DFT results

DFT-PBEsol run on Ga₂AlBSb₄ in R3m, no. 160 finished: formation energy from the elements = 0.1 eV atom⁻¹
r2SCAN+U run on Mn₂AsO₆ in P321, no. 150 finished: formation energy from the elements = -1.7 eV atom⁻¹
rev-vdW-DF2 run on 4H-SnS₂ in P6₃mc, no. 186 finished: formation energy from the elements = -0.5 eV atom⁻¹ [experiment: SnS2 (P-3m1): formation enthalpy -153.6 kJ/mol (298 K)]
DFT (r2SCAN) run on CaNbGe₃ in P6₃/mmc, no. 194 finished: formation energy from the elements = -0.4 eV atom⁻¹
DFT (r2SCAN) run on PtCu5Al6 in Immm finished: formation energy from the elements = -0.3 eV atom⁻¹
DFT (LDA) run on Sr₂SnRuO₆ in C2/m, no. 12 (remark: doubtful: it includes the strain energy of another functional's geometry) finished: formation energy from the elements = -2.4 eV atom⁻¹
PET-OMat-S (machine-learned potential) run on WPt6Ti5 in Cmmm finished: formation energy from the elements = -0.8 eV atom⁻¹
r2SCAN+rVV10 run on Zn4CrN4S in I-4 finished: formation energy from the elements = -0.4 eV atom⁻¹
DFT (r2SCAN) run on Li₂MnSnS₄ in Pna2₁, no. 33 finished: formation energy from the elements = -1.1 eV atom⁻¹
DFT (r2SCAN) run on Tl₂Cu₂ZrSe₄ in C2/m, no. 12 finished: formation energy from the elements = -0.8 eV atom⁻¹
MACE-MPA-0+D3(BJ) (machine-learned potential) run on Ga₄Se₃S in P6₃mc, no. 186 finished: formation energy from the elements = -0.6 eV atom⁻¹
DFT (r2SCAN) run on HfTiCu in P4/mmm, no. 123 finished: formation energy from the elements = -0.1 eV atom⁻¹